Computed values

trigonal CaCu₂Se₂ (0001) surface (space group P3̄m1) | r2SCAN | surface energy 0.33 J/m²
KGaO2 (space group I-42d), (102) surface | r2SCAN (remark: perhaps lowered by a distortion) | surface energy 1.10 J/m²
hexagonal SrAl₅ (112̄0) surface (space group P6/mmm) | r2SCAN+rVV10 | surface energy 1.03 J/m²
tetragonal Sr₃ZrO₅ (100) surface (space group P4/mbm) | r2SCAN+rVV10 | surface energy 0.94 J/m²
orthorhombic CaAg₂F₄ (241) surface (space group Cmmm), terminated by 2 F, with CaAg₂ beneath | r2SCAN | surface energy 0.30 J/m²
tetragonal Hf₂Pt₂InSb (110) surface (space group I4̄2d), 4.5-Å-thick slab | r2SCAN | surface energy 1.69 J/m²
L12 PaIr₃ (211) surface | r2SCAN | surface energy 2.63 J/m²
orthorhombic La₃Pd₅Si (101) surface (space group Imma), terminated by a half-occupied layer of Pd, with La beneath | r2SCAN | surface energy 1.01 J/m²